Within r²SCAN+rVV10, Ag₃SbTe₄ (space group Pmn2₁, orthorhombic) is found to have a principal EFG component V_zz at the Sb site of 1.10 ×10²¹ V/m², a η_Q(Sb) of 0.59, an absolute value of the nuclear quadrupole coupling constant of antimony of 14.4 MHz and a position of the highest-frequency peak in the antimony NQR spectrum of 4.07 MHz. CaLaPd₂As₂ (space group P3̄m1, trigonal) was studied in r2SCAN (remark: metallic, and in good metals electrons carry most of the heat), where its electronic thermal conductivity LσT at 300 K (Wiedemann–Franz) equals 35 W/mK, its K/G equals 2.32, its compressional wave velocity equals 4.42 km s⁻¹, its transverse sound velocity equals 2.31 km s⁻¹, its average sound velocity equals 2.59 km s⁻¹, its θ_D equals 276 K and its minimum lattice thermal conductivity equals 0.64 W/mK.